PET-OMAD-S (machine-learned potential) gives C1 Ge2 Si1 Sn1 [Cm] a cell volume of 380.9 Å³ and a number of atoms in the cell of 20.
r2SCAN+D4 predicts that Hg3Sb2Se3 [R3m] has a cell volume (hexagonal axes) of 711.6 Å³ and a number of atoms in the cell of 24.
r2SCAN meta-GGA gives the W-Mo-Cu-Al compound WMoCuAl₅ [P4/mmm] a cell volume (Z = 1) of 115.8 Å³.
GGA-PBE predicts that rock-salt InN [Fm-3m] has a cell volume (Z = 4) of 104.5 Å³.
HSE06+D3 predicts that Mn3 S12 Sb4 Sm2 [C2/m] (remark: D3 may have made this false) has a cell volume (42 atoms) of 869.4 Å³.
GGA-PBE predicts that Mo2SiN [P4/mmm] has a cell volume of 52.22 Å³ and a number of formula units Z of 1.
GGA-PBEsol gives strontium lanthanum hafnium oxide (SrLa₂Hf₃O₉) [P-3m1] a cell volume (Z = 1) of 206.2 Å³.
GGA-PBEsol predicts that Bi [Pnma] has a cell volume (4 atoms) of 132.9 Å³.
r2SCAN+rVV10 gives the Cs-Sn-Bi compound CsSnBi [Imm2] a cell volume (12 atoms) of 596.5 Å³.
GGA-PBEsol predicts that iron platinum nickel silicide (Fe₂Pt₅Ni₂Si) [P4/mmm] has a cell volume of 132.1 Å³, a number of atoms in the cell of 10 and a volume per atom of 13.21 Å³.
r2SCAN meta-GGA predicts that zirconium tungsten tantalum carbide (ZrW₂TaC₄) [C2/m] has a cell volume (Z = 2) of 178.2 Å³.
DFT-LDA predicts that molybdenum vanadium telluride (Mo₃VTe₈) [Pmm2] (remark: doubtful) has a cell volume (12 atoms) of 292.1 Å³ and a volume per atom of 24.34 Å³.
AM05 gives Mg3In [P63/mmc] a cell volume (8 atoms) of 177.0 Å³ and a volume per atom of 22.13 Å³.
r2SCAN meta-GGA predicts that FeNb3Se6 [P6322] has a cell volume of 407.6 Å³ and a number of atoms in the cell of 20.
MACE-MPA-0 (machine-learned potential) predicts that Sc2TiSiC [P4/mmm] has a cell volume of 80.71 Å³ and a number of atoms in the cell of 5.
SevenNet-l3i5 (machine-learned potential) predicts that C1 F1 K1 O3 Zn1 [P-6m2] has a cell volume of 91.46 Å³ and a number of formula units Z of 1.
r2SCAN meta-GGA predicts that platinum tin oxide (PtSnO₄) [P2/m] has a cell volume (Z = 1) of 68.94 Å³.
SevenNet-0 (machine-learned potential) gives barium chromium arsenide (BaCr₂As₂) [I4/mmm] (remark: not the ground state) a cell volume (Z = 2) of 220.7 Å³.
HSE06 hybrid DFT predicts that indium gallium aluminum nitride (In₂Ga₃Al₂N₇) [R3m] has a cell volume (hexagonal axes, 42 atoms) of 512.9 Å³.
GGA-PBE predicts that In6 N5 P1 [Cm] has a cell volume (24 atoms) of 421.3 Å³ and a volume per atom of 17.56 Å³.
r2SCAN+rVV10 gives Pb3 Se1 Te2 [Imm2] a cell volume of 392.3 Å³, a number of atoms in the cell of 12 and a volume per atom of 32.69 Å³.
r2SCAN+U gives lithium nickel cobalt oxide (Li₅Ni₅Co₂O₁₂) [C2] a cell volume of 402.2 Å³ and a number of formula units Z of 2.
GGA-PBEsol predicts that the Sr-Cu-In compound Sr₃Cu₂In₄ [C2/m] has a cell volume of 470.3 Å³, a number of atoms in the cell of 18 and a volume per atom of 26.13 Å³.
PET-OMat-S (machine-learned potential) predicts that As1 Mg2 P1 Pt5 [P4mm] has a cell volume of 148.8 Å³ and a number of formula units Z of 1.